{"compound": "In3O2(OH)4F", "space_group": "P21", "system": "(001) surface", "method": "r2SCAN+rVV10", "E_vac − E_VBM (semilocal DFT) [eV]": 7.82, "surface electron affinity Eea calculated with a semilocal XC functional [eV]": 5.80}
{"compound": "In (110) (I4/mmm)/ZnS (110) (F-43m) junction, fit 2", "method": "r2SCAN+rVV10", "shortest film–substrate distance [Å]": 2.61, "interface dipole (ID) [eV]": -0.834}
{"compound": "HfNi2Si2", "space_group": "I4/mmm", "method": "HSE06", "calculated bandgap energy [eV]": 0.00}
{"compound": "Zr2ON2", "space_group": "P1, triclinic", "method": "r²SCAN", "C11 [GPa]": 356, "C12 [GPa]": 139, "C13 [GPa]": 142, "C22 [GPa]": 348, "C23 [GPa]": 147, "C33 [GPa]": 348}
{"compound": "ordered In0.25Al0.75Sb", "space_group": "P3m1, trigonal", "method": "LDA (VWN)", "calculated bandgap energy [eV]": 0.52}
{"compound": "Pt5B2", "space_group": "C2/c, monoclinic", "method": "r²SCAN", "product of resistivity and electron mean free path along the least favourable axis [×10⁻¹⁶ Ω m²]": 22.3}
{"compound": "Cu3AsTe4", "space_group": "I-42m", "method": "r²SCAN", "remark": "without scattering by electrons; metallic, and in good metals electrons carry most of the heat; the lattice part leaves out scattering by electrons, so may be too high", "lattice thermal conductivity along the a axis at 300 K from the Boltzmann transport equation with r2SCAN [W m⁻¹ K⁻¹]": 6.55, "lattice thermal cond. κ_latt ∥ b (T = 300 K, r2SCAN, Boltzmann eq.) [W m⁻¹ K⁻¹]": 6.55, "lattice thermal conductivity along [001] at 300 K obtained by solving the BTE with r2SCAN force constants [W m⁻¹ K⁻¹]": 5.20, "κL (avg., isotopically pure, 300 K, r2SCAN-BTE) [W m⁻¹ K⁻¹]": 6.20, "lattice contribution to the thermal conductivity at 300 K, maximized over direction (Boltzmann equation, r2SCAN functional) [W m⁻¹ K⁻¹]": 6.55, "experimental value": "Cu3AsTe4 (phase not stated): thermal conductivity 5.9 W/(m K) (300 K)"}
{"compound": "SrAu2Zn2", "space_group": "I4/mmm", "method": "r²SCAN", "shortest Au–Zn bond length [Å]": 2.62, "shortest Sr–Au bond length [Å]": 3.33}
{"compound": "ordered Sn2Mg0.5Zn0.5O3", "space_group": "Pm, monoclinic", "method": "DD-RSH-CAM", "calculated bandgap energy [eV]": 2.18}
{"compound": "Ta2CN", "space_group": "P3m1, trigonal", "system": "(0001) plane strained biaxially by -3%", "method": "GGA-PBEsol", "remark": "without LO-TO splitting", "maximum zone-center phonon frequency (no LO-TO splitting) [cm^-1]": 726}
{"compound": "RbDyZnTe3", "space_group": "Cmcm", "method": "r2SCAN+rVV10", "F_vib(50 K) [meV atom⁻¹]": 17, "F_vib(100 K) [meV atom⁻¹]": 8, "F_vib(200 K) [meV atom⁻¹]": -23, "F_vib(298 K) [meV atom⁻¹]": -66, "F_vib(600 K) [meV atom⁻¹]": -242, "F_vib(1000 K) [meV atom⁻¹]": -535}
{"compound": "TaNbAu2", "space_group": "Cmm2", "system": "(010) surface, 8.4 Å film", "method": "GGA-PBEsol", "surface energy γ [J/m2]": 1.97}
{"compound": "α-SrGeP2O8", "method": "HSE06", "a [Å]": 16.41, "cell length b [Å]": 5.065, "lattice constant c [Å]": 7.946}
{"compound": "ZnGaAsS", "space_group": "R3m, rhombohedral", "system": "Co_Zn", "method": "r2SCAN with HSE06 band edges", "remark": "further charges may be stable", "emission FWHM at 300 K for hole capture in charge state -1 [eV]": 0.24}
{"compound": "C14H9Cl2N", "space_group": "P-1", "method": "r2SCAN+rVV10", "modulus of elasticity in shear [GPa]": 4.3, "Young's modulus [GPa]": 11.6, "Poisson's ratio": 0.34, "crystallographic density Dx [g/cc]": 1.58, "hydrostatic bulk modulus [GPa]": 11.8, "AU": 4.7}
{"compound": "SnIrTeSe6", "space_group": "P-31c, trigonal", "method": "r2SCAN+rVV10", "total magnetic moment per atom [μB/atom]": 0.00}